Computed values

Sr3RhP2 (space group Pnma) / r2SCAN+rVV10 / energy above hull (E_hull) 82 meV per atom / crystal binding energy relative to isolated atoms 4.17 eV per atom / DOS(EF) 0.37 per eV per atom / unenhanced Sommerfeld coefficient γ 5.22 mJ/(mol K²) / calculated density 4.63 g cm⁻³
trigonal Cs3CeCu2Cl9 (space group #164) / r2SCAN+rVV10 / energy above hull (E_hull) 10 meV per atom / crystal binding energy relative to isolated atoms 3.74 eV per atom / DOS(EF) 0.70 per eV per atom / unenhanced Sommerfeld coefficient γ 24.9 mJ/(mol K²) / calculated density 4.01 g cm⁻³